Calculated properties

[HSE06 hybrid DFT] Cu2ZnSi0.75Sn0.25S4 [#31], randomly substituted solid solution: calculated bandgap energy = 2.1 eV
[HSE06 hybrid DFT] orthorhombic BaO3 [#41], at 10 GPa: calculated bandgap energy = 5.1 eV
[HSE06 + SOC] monoclinic Y2SnTe4 [#12]: Seebeck coefficient α at 600 K without doping = -228 μV/K, Seebeck coefficient α at 900 K without doping = -164 μV/K
[r²SCAN+rVV10] a-Si92H8 (at.%, density 2.414 g/cm³) (remark: a learned potential made the glass): pressure in the simulation cell = 4.2 GPa
[r²SCAN + SOC] AgMg2InSe4 [Cm]: VB spin splitting = 0.00 meV, spin-splitting coefficient α_VB = 0.06 eV Å, CB spin splitting = 0.00 meV, spin-splitting coefficient α for conduction electrons = 0.18 eV Å
[r2SCAN meta-GGA] rhombohedral Fe4Co8Al3Si [#166]: second-order elastic constant C11 = 402 GPa, second-order elastic constant C12 = 132 GPa, second-order elastic constant C13 = 103 GPa, second-order elastic constant C33 = 431 GPa, second-order elastic constant C44 = 107 GPa, second-order elastic constant C14 = 39.0 GPa
[r2SCAN meta-GGA] monoclinic Cu2MgSiSe2S2 [#5], at 600 K: cutoff frequency for 50% of the phonon heat transport in 100 nm grains = 42 cm^-1, cutoff frequency for 90% of the phonon heat transport in 100 nm grains = 95 cm^-1
[r2SCAN meta-GGA] CaSr3S4 [P4/mmm], -1.5% biaxial strain in the (100) plane: min. optical phonon freq. at Γ (imag. as negative) = 63.11 cm^-1, orientationally averaged electronic relative permittivity ε_r,∞ = 4.388, direction-averaged n(0) = 2.095
[r2SCAN meta-GGA] amorphous MgAl2O4, electrons trapped by the film itself, mean over sites (remark: the same calculation in HSE06 failed its lab check; a learned potential made the glass): (0/−) level relative to the valence band maximum = 4.52 eV, (−/2−) level relative to the valence band maximum = 4.28 eV, (0/2−) level relative to the valence band maximum = 4.40 eV
[r²SCAN+U] rhombohedral Ca3WO6 [#148]: calculated E_g (direct) = 3.91 eV
[r²SCAN+rVV10] trigonal Cs3BaSr2Br9 [#164]: calculated E_g (direct) = 4.83 eV
[HSE06 hybrid DFT] monoclinic Cu6Zn3Sn3Se4S8(010) surface [#8], top layer Cu2S2 (out of Cu6S6), then Zn3Sn3Se4S2, from the bulk band edges: surface ionization energy = 5.7 eV
[r2SCAN meta-GGA] hexagonal V5Si3 [#193], P at infinite dilution (remark: it replaces Si): solution energy at the solubility limit = 0.35 eV, volume change ΔV = -1.7 Å³ per solute atom
[r²SCAN+rVV10] triclinic C26H16F8P2 [#2]: average QTAIM atomic volume of C = 10.6 Å3, average QTAIM atomic volume of H = 6.4 Å3, average QTAIM atomic volume of P = 15.0 Å3, average QTAIM atomic volume of F = 15.5 Å3
[r2SCAN meta-GGA] orthorhombic Sr2YMnS5 [#36], at 300 K: frequency below which phonons contribute 50% of κ_L = 44 cm^-1, frequency below which phonons contribute 90% of κ_L = 123 cm^-1
[r2SCAN meta-GGA] monoclinic ZnHf6N3 [#11]: principal component of the electric field gradient at the zinc site = 6.11 ×10²¹ V/m², η_Q(Zn) = 0.53, absolute value of eQV_zz/h at the zinc nucleus = 18.0 MHz, maximum zinc nuclear quadrupole resonance (NQR) frequency = 5.15 MHz
[r²SCAN+rVV10] triclinic GeSe3 [#2]: calculated E_g (direct) = 1.34 eV
[r2SCAN meta-GGA] triclinic Cr4Rh7Pt [#2]: maximum ρλ over the transport axes = 22.8 ×10⁻¹⁶ Ω m²
[r2SCAN meta-GGA] hexagonal KCdBO3 [#194]: effective hole mass parallel to the ab plane = 1.2 m_0, hole eff. mass (c direction) = 12 m_0
[r2SCAN meta-GGA] monoclinic Na2MgSnS4 [#10]: high-frequency dielectric constant = 5.19
[HSE06 hybrid DFT] alpha-SnO [#129], yttrium substitutional on tin neighboring an yttrium substitutional on tin: (2+/0) level relative to the valence band maximum = 0.39 eV
[r²SCAN+U] triclinic CuMn2(PO4)2 [#2]: second-order elastic constant C45 = -4.0 GPa, second-order elastic constant C46 = 2.2 GPa, second-order elastic constant C56 = -5.9 GPa
[r²SCAN+D3(BJ)] 1T-TaS2 [#164], -1.2% biaxial strain in the (0001) plane: min. optical phonon freq. at Γ (imag. as negative) = 230.3 cm^-1
[r2SCAN meta-GGA] monoclinic BaCu4N2 [#12]: net magnetization = 0.0 μB/atom